{"compound": "double perovskite Ba2ScSbO6", "method": "r²SCAN", "conventional cell volume (Z = 4) [Å³]": 555.6}
{"compound": "Ta2Al3Ti2", "space_group": "R-3m", "method": "rVV10", "conventional cell volume (hexagonal axes) [Å³]": 351.2, "number of atoms in the cell": 21, "volume per atom [Å³]": 16.73}